CaLa2TiO6 (space group R3, #146) by r2SCAN (remark: doubtful) → volume per atom 14 Å³/atom